Simulation summary

- AgCuPu<sub>2</sub>O<sub>8</sub> (P-1): r2SCAN E_above_hull 97 meV atom⁻¹, cohesive energy of the solid 4.87 eV/atom, volumetric mass density 8.45 g/cm^3, SOC-corrected formation energy -1.940 eV/atom
- K<sub>5</sub>H<sub>3</sub>Br<sub>2</sub> (C2/m): r²SCAN+rVV10 E_above_hull 17 meV atom⁻¹, cohesive energy of the solid 2.42 eV/atom, volumetric mass density 2.16 g/cm^3
- Sr2PaNpO8 (P2/m): r2SCAN E_above_hull 105 meV atom⁻¹, cohesive energy of the solid 6.35 eV/atom, volumetric mass density 7.55 g/cm^3, SOC-corrected formation energy -3.291 eV/atom
- Sr<sub>3</sub>GaSb (C2/m): r²SCAN+rVV10 E_above_hull 117 meV atom⁻¹, cohesive energy of the solid 3.07 eV/atom, volumetric mass density 4.19 g/cm^3, SOC-corrected formation energy -0.743 eV/atom
- K<sub>2</sub>LiLuSb<sub>2</sub> (Ibam): r²SCAN+rVV10 E_above_hull 11 meV atom⁻¹, cohesive energy of the solid 3.12 eV/atom, volumetric mass density 4.18 g/cm^3, SOC-corrected formation energy -0.847 eV/atom
- CsCoTiSe<sub>3</sub> (P2<sub>1</sub>/m): r²SCAN+rVV10 E_above_hull 9 meV atom⁻¹, cohesive energy of the solid 4.26 eV/atom, volumetric mass density 5.22 g/cm^3
- Rb<sub>2</sub>SnBr<sub>6</sub> (I4/m): r²SCAN+rVV10 E_above_hull 0.0 meV atom⁻¹, cohesive energy of the solid 2.96 eV/atom, volumetric mass density 4.30 g/cm^3, SOC-corrected formation energy -1.395 eV/atom
- Cs<sub>4</sub>HBr<sub>2</sub>Cl (P2/m): r²SCAN+rVV10 E_above_hull 46 meV atom⁻¹, cohesive energy of the solid 2.86 eV/atom, volumetric mass density 3.59 g/cm^3